Computed values

DFT-r2SCAN gives La4Ga6O15 (space group Ima2) a ΔH_f of -2.78 eV/atom.